| compound | space group | system | functional | result |
|---|---|---|---|---|
| Ag2NOF7 | P1, #1 | element: O | a learned potential, harmonic, on a structure that the potential relaxed and DFT didn't | MLIP ratio of the top to the bottom of the first phonon gap (1 if gapless) 1.37; MLIP zero-point energy E_ZPE 60.8 meV per atom; harmonic lattice entropy at 298 K from ML force field phonons 300 J/(mol K); oxygen phonon band centre from a machine-learned interatomic potential 497 1/cm |
| Na5Mn2AlF12 | P21/c | - | a learned potential, harmonic, on a structure that the potential relaxed and DFT didn't | MLIP ratio of the top to the bottom of the first phonon gap (1 if gapless) 1.02; MLIP zero-point energy E_ZPE 48.5 meV per atom; harmonic lattice entropy at 298 K from ML force field phonons 506 J/(mol K) |
| Ni2Sb2Te5 | Cm | - | PET-MAD, harmonic, on a structure that the potential relaxed and DFT didn't | MLIP ratio of the top to the bottom of the first phonon gap (1 if gapless) 1.24; MLIP zero-point energy E_ZPE 21.0 meV per atom; harmonic lattice entropy at 298 K from ML force field phonons 393.3 J/(mol K) |
| Nb8Si (niobium silicide) | C2/m, #12 | - | PET-MAD, harmonic, on a structure that the potential relaxed and DFT didn't | MLIP ratio of the top to the bottom of the first phonon gap (1 if gapless) 1.39; MLIP zero-point energy E_ZPE 31.8 meV per atom; harmonic lattice entropy at 298 K from ML force field phonons 295.2 J/(mol K) |